We ran r²SCAN+rVV10 on NaSrI3 (space group P-6) and found that its E_hull is 104 meV atom⁻¹, its cohesive energy of the solid is 3.14 eV atom⁻¹, its calculated density is 3.82 g/cm³ and its ΔEf with SOC is -1.635 eV atom⁻¹.